{"formula": "amorphous Al57Si43 oxynitride with 12% N", "xc": "r²SCAN", "remark": "a learned potential made the glass", "ΔE_form [eV/atom]": -2.753}